DFT results

Bi<sub>2</sub>SrTe<sub>4</sub>(0001) surface (space group R-3m) | r2SCAN+rVV10 | surface ionisation energy 5.88 eV
Sr<sub>2</sub>GeO<sub>4</sub> (strontium orthogermanate) (space group Fddd), (010) facet, slab thickness = 5.2 Å | HISS | surface ionisation energy 7.14 eV